Simulation summary

- ZrRuPdSi₂ (space group I4̄m2): PBEsol formation enthalpy -0.83 eV atom⁻¹
- Cs₂Hg₂UTe₄ (space group P2/m): r²SCAN+rVV10 formation enthalpy -0.88 eV atom⁻¹
- SrPd₃Ge (space group Imma): r²SCAN formation enthalpy -0.64 eV atom⁻¹
- ZrNbO₄ (space group C2/m): r²SCAN formation enthalpy -3.16 eV atom⁻¹
- Cu₂MgGeSe₄ (space group I4̄2m): r²SCAN formation enthalpy -0.58 eV atom⁻¹
- Sc2SbTe (space group P4/mmm): LDA formation enthalpy -1.16 eV atom⁻¹
- Co₂NiRu₅Ge₂Si₆ (space group P1): MACE-MPA-0 (machine-learned potential) formation enthalpy -0.52 eV atom⁻¹
- Ta₂Nb₂Pd (space group I4/mmm): r²SCAN formation enthalpy -0.10 eV atom⁻¹
- LiNbN2 (space group Pnma): r²SCAN formation enthalpy -1.14 eV atom⁻¹
- Cd₃Zn₅Te₈ (space group R3m): r²SCAN formation enthalpy -0.55 eV atom⁻¹
- Ca5Ag3 (space group P63/mcm): r²SCAN formation enthalpy -0.22 eV atom⁻¹
- Zr₂NiZn (space group P4/mmm): r²SCAN formation enthalpy -0.30 eV atom⁻¹
- C₄H₇Cl₃O (space group P2₁/c): r²SCAN+rVV10 formation enthalpy -0.34 eV atom⁻¹
- CoNi₂Zn₃ (space group Cmmm): r²SCAN formation enthalpy -0.15 eV atom⁻¹
- WAu₅Pd₂ (space group Fmmm): r²SCAN-L (remark: doubtful: it includes the strain energy of another functional's geometry) formation enthalpy 0.20 eV atom⁻¹
- Dy₄ZnS₂ (space group Cmcm): r²SCAN formation enthalpy -1.44 eV atom⁻¹
- ScSb₃S₆ (space group R3̄): LDA formation enthalpy -0.71 eV atom⁻¹
- Sc₂MnPd₉ (space group P4/mmm): r²SCAN formation enthalpy -0.69 eV atom⁻¹
- Ti₄AlAsN₂ (space group P6̄m2): SCAN formation enthalpy -1.36 eV atom⁻¹
- InBP₂ (space group R3m): PET-OMAD-S (machine-learned potential) formation enthalpy 0.12 eV atom⁻¹
- In₅N₃PAs (space group R3m): r²SCAN formation enthalpy -0.03 eV atom⁻¹
- ZrTi₃Ge₂ (space group I4mm): r²SCAN+SOC (remark: doubtful: it includes the strain energy of another functional's geometry) formation enthalpy -0.71 eV atom⁻¹
- Au₄Ge₄Bi₃Sb (space group P3m1): HSE06 formation enthalpy 0.14 eV atom⁻¹
- Cs₂NaSmI₆ (space group Fm3̄m): r²SCAN+rVV10 formation enthalpy -1.68 eV atom⁻¹
- HfTaC (space group Pnma): r²SCAN formation enthalpy -0.68 eV atom⁻¹
- FePtAs₆ (space group C2/m): r²SCAN formation enthalpy -0.30 eV atom⁻¹
- LaYO2Te (space group I4mm): r²SCAN formation enthalpy -3.26 eV atom⁻¹
- TiTaCAs (space group P3̄m1): r²SCAN formation enthalpy -0.88 eV atom⁻¹
- BaGeMoO₆ (space group P312): r²SCAN formation enthalpy -2.32 eV atom⁻¹
- tetragonal PdS: PBEsol formation enthalpy -0.44 eV atom⁻¹; vs experimental value: formation enthalpy = -75 kJ/mol, or -0.389 eV/atom
- Mn₃Sn (space group P6₃/mmc): r²SCAN+D3 formation enthalpy -0.06 eV atom⁻¹
- WNbC₂ (space group R3m): MS2 (remark: doubtful: it includes the strain energy of another functional's geometry) formation enthalpy -0.17 eV atom⁻¹